r2SCAN gives NaMgVO4 (Cmcm) a net magnetic moment of 0.00 μB per formula unit.
PBEsol gives CrMg3 (I4/mmm) (remark: another spin order may be lower) a total magnetic moment of 3.91 μB per formula unit.